AgGaTe2 (Amm2) was studied in GGA-PBEsol, where its formation enthalpy equals -0.15 eV/atom. As measured, AgGaTe2 (I-42d) has a formation enthalpy of -119.6 kJ/mol, or -0.3099 eV/atom (298 K, EMF).

Within r²SCAN, rhombohedral Sr₉Ni₂Pd₁₉ (R3̄m, #166) is found to have a formation enthalpy of -0.58 eV/atom.

Within r²SCAN, Sr2AuN (R3m) is found to have a formation enthalpy of -0.74 eV/atom.

trigonal NbMoTe₄ (P3̄m1, #164) was studied in HSE (remark: doubtful: it includes the strain energy of another functional's geometry), where its formation enthalpy equals -0.43 eV/atom.

BaCd2Ti2O7 (Imm2) was studied in r²SCAN, where its formation enthalpy equals -2.63 eV/atom.

gamma-germanium nitride (Fd3̄m, #227) was studied in PBE0, where its formation enthalpy equals 0.03 eV/atom. Experimentally, Ge3N4 (phase not stated) has a formation enthalpy of -15.1 kcal/mol, or -0.0935 eV/atom (298 K).

Within LDA, cubic Sc₅AgSe₈ (F4̄3m, #216) is found to have a formation enthalpy of -1.49 eV/atom.

Within HSE, tetragonal Zr₄Ni₄LiAg (P4/m, #83) (remark: doubtful: it includes the strain energy of another functional's geometry) is found to have a formation enthalpy of -0.32 eV/atom.

Within r²SCAN, tetragonal Zr₄Fe₃Ru (P4/mmm, #123) is found to have a formation enthalpy of -0.20 eV/atom.

Y3Ni3Sb4 (I-43d) was studied in r²SCAN, where its formation enthalpy equals -0.88 eV/atom.

Within r²SCAN, cubic CaCu₃Ni₄O₁₂ (Im3̄, #204) is found to have a formation enthalpy of -1.14 eV/atom.

triclinic Zr₁₅WO₉N₁₆ (P1, #1) was studied in r²SCAN, where its formation enthalpy equals -2.34 eV/atom.

tetragonal MoPt₁₄Cu (P4/mmm, #123) was studied in r²SCAN, where its formation enthalpy equals -0.13 eV/atom.

Within r²SCAN, YPt2Ge (P63/mmc) is found to have a formation enthalpy of -1.05 eV/atom.

Within RPA@r²SCAN, rhombohedral BiAlO₃ (R3c, #161) is found to have a formation enthalpy of -2.33 eV/atom.

Within r²SCAN, rhombohedral LaNi₂Ge (R3̄m, #166) is found to have a formation enthalpy of -0.57 eV/atom.